Simulation summary

DFT (r2SCAN) run on TaV₅Mo₆ [Immm] finished: B_0 = 236 GPa
DFT (r2SCAN) run on RbNaAlF₆ [P312] finished: μ_F = 0.16 μB